Calculated properties

r2SCAN with HSE06 band edges run on orthorhombic CdZn4Se4S in Imm2, V_{Cd} center (remark: further charges may be stable) finished: ZPL of the conduction-band-to-defect transition (initial charge state -1) = 1.28 eV, structural relaxation energy after a defect of charge -1 captures an electron = 0.44 eV, ⟨ħω⟩ (e⁻ capture, initial q = -1) = 18 meV, lower bound to the Huang-Rhys S factor for electron capture at a centre in charge state -1 = 24.4, classical NMP barrier (e⁻ capture, initial charge state -1) = 0.41 eV, photoluminescence peak energy for radiative recombination of a conduction-band electron with the defect in charge state -1 = 0.84 eV
DFT (r2SCAN) run on orthorhombic cesium thallium ruthenium fluoride (CsTlRuF6) in Imm2 finished: maximum spin moment within an atomic sphere = 1.15 μB